According to r²SCAN, Mn6ZnGeN2 (No. 123) has an energy above hull (E_hull) of 0.0 meV per atom, a cohesive energy of 3.81 eV atom⁻¹, a Fermi-level density of states of 0.36 per eV per atom, an unrenormalized Sommerfeld coefficient γ0 of 8.5 mJ/(mol K²) and a mass density of 6.54 g/cm3.
According to r²SCAN, LaIrPtIn5 (No. 44) has an energy above hull (E_hull) of 45 meV per atom, a cohesive energy of 4.17 eV atom⁻¹, a Fermi-level density of states of 0.29 per eV per atom, an unrenormalized Sommerfeld coefficient γ0 of 5.36 mJ/(mol K²), a mass density of 10.01 g/cm3 and a DFT+SOC formation energy of -0.567 eV atom⁻¹.
At the r²SCAN level, SmBCO (Ba2SmCu3O7) shows an energy above hull (E_hull) of 3 meV per atom, a Fermi-level density of states of 0.21 per eV per atom, an unrenormalized Sommerfeld coefficient γ0 of 6.4 mJ/(mol K²), a mass density of 6.91 g/cm3 and a total magnetization excluding 4f moments of 0.00 μB per formula unit.
According to r²SCAN, Sr8Pd5Au (No. 82) has an energy above hull (E_hull) of 52 meV per atom, a cohesive energy of 3.28 eV atom⁻¹, a Fermi-level density of states of 0.40 per eV per atom, an unrenormalized Sommerfeld coefficient γ0 of 13.2 mJ/(mol K²), a mass density of 5.69 g/cm3 and a DFT+SOC formation energy of -0.536 eV atom⁻¹.
At the r²SCAN level, Co2GaGe2 (No. 164) shows an energy above hull (E_hull) of 50 meV per atom, a cohesive energy of 4.08 eV atom⁻¹, a Fermi-level density of states of 0.30 per eV per atom, an unrenormalized Sommerfeld coefficient γ0 of 3.50 mJ/(mol K²) and a mass density of 8.23 g/cm3.
According to r²SCAN, AmPN3 (No. 20) has an energy above hull (E_hull) of 59 meV per atom, a cohesive energy of 4.83 eV atom⁻¹, a Fermi-level density of states of 0.11 per eV per atom, an unrenormalized Sommerfeld coefficient γ0 of 1.35 mJ/(mol K²), a mass density of 7.95 g/cm3 and a DFT+SOC formation energy of -0.876 eV atom⁻¹.
According to r²SCAN, Ca2TiIr3 (No. 194) has an energy above hull (E_hull) of 0.0 meV per atom, a cohesive energy of 5.70 eV atom⁻¹, a Fermi-level density of states of 0.78 per eV per atom, an unrenormalized Sommerfeld coefficient γ0 of 11.04 mJ/(mol K²), a mass density of 10.79 g/cm3 and a DFT+SOC formation energy of -0.655 eV atom⁻¹.
At the r²SCAN level, Mo2AlGe3 (No. 1) shows an energy above hull (E_hull) of 16 meV per atom, a cohesive energy of 4.60 eV atom⁻¹, a Fermi-level density of states of 0.31 per eV per atom, an unrenormalized Sommerfeld coefficient γ0 of 4.32 mJ/(mol K²) and a mass density of 8.09 g/cm3.
According to r²SCAN, Zr6NiPb2 (No. 189) has an energy above hull (E_hull) of 0.0 meV per atom, a cohesive energy of 5.28 eV atom⁻¹, a Fermi-level density of states of 0.86 per eV per atom, an unrenormalized Sommerfeld coefficient γ0 of 18.36 mJ/(mol K²), a mass density of 8.53 g/cm3 and a DFT+SOC formation energy of -0.349 eV atom⁻¹.
According to r²SCAN, ScCu6Al (No. 200) has an energy above hull (E_hull) of 106 meV per atom, a cohesive energy of 4.00 eV atom⁻¹, a Fermi-level density of states of 0.21 per eV per atom, an unrenormalized Sommerfeld coefficient γ0 of 3.92 mJ/(mol K²) and a mass density of 7.20 g/cm3.
According to r²SCAN, Mg3IrPd2 (No. 65) has an energy above hull (E_hull) of 2 meV per atom, a cohesive energy of 4.03 eV atom⁻¹, a Fermi-level density of states of 0.23 per eV per atom, an unrenormalized Sommerfeld coefficient γ0 of 3.24 mJ/(mol K²), a mass density of 8.66 g/cm3 and a DFT+SOC formation energy of -0.604 eV atom⁻¹.
At the r²SCAN level, Ca3Ag5Al6 (Pmmn) shows an energy above hull (E_hull) of 23 meV per atom, a cohesive energy of 3.30 eV atom⁻¹, a Fermi-level density of states of 0.38 per eV per atom, an unrenormalized Sommerfeld coefficient γ0 of 12.5 mJ/(mol K²) and a mass density of 4.86 g/cm3.
According to r²SCAN, La6Au5Zn (Immm) has an energy above hull (E_hull) of 51 meV per atom, a cohesive energy of 4.27 eV atom⁻¹, a Fermi-level density of states of 0.69 per eV per atom, an unrenormalized Sommerfeld coefficient γ0 of 19.7 mJ/(mol K²), a mass density of 9.71 g/cm3 and a DFT+SOC formation energy of -0.771 eV atom⁻¹.
According to r²SCAN, D019 MoRh3 (No. 194) has an energy above hull (E_hull) of 0.0 meV per atom, a cohesive energy of 5.75 eV atom⁻¹, a Fermi-level density of states of 0.84 per eV per atom, an unrenormalized Sommerfeld coefficient γ0 of 7.88 mJ/(mol K²) and a mass density of 12 g/cm3.
According to r²SCAN+rVV10, BaInAs (No. 62) has an energy above hull (E_hull) of 0.0 meV per atom, a cohesive energy of 3.66 eV atom⁻¹, a Fermi-level density of states of 0.08 per eV per atom, an unrenormalized Sommerfeld coefficient γ0 of 0.54 mJ/(mol K²) and a mass density of 5.73 g/cm3.
According to r²SCAN, Co2GaAl (P4/mmm) has an energy above hull (E_hull) of 2 meV per atom, a cohesive energy of 4.33 eV atom⁻¹, a Fermi-level density of states of 0.21 per eV per atom, an unrenormalized Sommerfeld coefficient γ0 of 2.00 mJ/(mol K²) and a mass density of 7.73 g/cm3.